Computed values

At the r2SCAN+rVV10 shifted to the HSE06 gap level, Cs2PuO2Br4 [C2/m] shows a refractive index in the long-wavelength limit of 1.85, an ε∞ of 3.43, an index of refraction n for 589 nm light of 2.05, a long-wavelength Δn of 0.091, an optical anisotropy Δn (589 nm) of 0.276 and an energy at which direct absorption first reaches 1 per micrometre of 2.15 eV.
According to r2SCAN+rVV10 shifted to the HSE06 gap, K2S3 [Cmc21] has a refractive index in the long-wavelength limit of 2.01, an ε∞ of 4.05, an index of refraction n for 589 nm light of 2.12, a long-wavelength Δn of 0.398, an optical anisotropy Δn (589 nm) of 0.490 and an energy at which direct absorption first reaches 1 per micrometre of 2.52 eV.